Simulation summary

Task: estimate the PBEsol result for Cs2Li4BiSb (Pmm2).
Answer: computed band gap 0.63 eV

Q: What does G0W0 from HSE06 give for rutile manganous fluoride (P4₂/mnm) (geometry optimized at the r²SCAN+U level)?
A: The computed band gap is 7.22 eV.
Experimentally, it has a band gap of 9.0 eV (rutile).